Calculations on trigonal MoZrCrN3 in P3m1 with AM05 (remark: not the ground state) yield a magnetic moment of 0.00 μB/formula unit.

Calculations on tetragonal TiS in P4/nmm with r²SCAN (remark: the magnetic order is undecided) yield a magnetic moment of 0.3 μB/formula unit.